With r²SCANh, we obtain for marcasite-type OsAs₂ (on the r2SCAN structure) a calculated lowest direct bandgap of 1.57 eV.